Ta6TeSe2 (C2/m) by r2SCAN+rVV10 → calculated monolayer band gap 0.00 eV
RbGeH (P21/m) by HSE06 → calculated monolayer band gap 0.68 eV
monoclinic VO5P (C2/m) by HSE06 → calculated monolayer band gap 3.30 eV
monoclinic CaSeO4·2H2O (C2/c) by HSE06 → calculated monolayer band gap 6.29 eV
monoclinic Ca(N3)2·2H2O (P21/c) by HSE06 → calculated monolayer band gap 4.98 eV